First-principles data

Q: What does r²SCAN give for Sn5Al2Ca4 (space group P2/m, #10)?
A: The plasma frequency is 3.23 eV, the rms Fermi velocity is 6.49 ×10⁵ m/s, the resistivity times mean free path is 32.1 ×10⁻¹⁶ Ω m², the lowest plasma frequency is 2.86 eV, the highest plasma frequency is 3.52 eV and the resistivity times mean free path along best axis is 28.3 ×10⁻¹⁶ Ω m².